Computed values

With r2SCAN meta-GGA, we obtain for MgZr2O5 in C2/m an incompressibility of 146 GPa.
With r2SCAN meta-GGA, we obtain for Ba2PdIn2 in C2/m an incompressibility of 31 GPa.
With r2SCAN meta-GGA, we obtain for Cr2Ga in I4/mmm an incompressibility of 98 GPa.
With r2SCAN meta-GGA, we obtain for ScRhZn in Cmcm an incompressibility of 126 GPa.
With r2SCAN meta-GGA, we obtain for LiSiAsO5 in P-1 an incompressibility of 99 GPa.
Calculations on ScNi5Ga7 in Imm2 with r2SCAN meta-GGA yield an incompressibility of 142 GPa.
With r2SCAN meta-GGA, we obtain for YRh2Pt in R-3m an incompressibility of 186 GPa.
Calculations on YPtAg in Cmcm with r2SCAN meta-GGA yield an incompressibility of 110 GPa.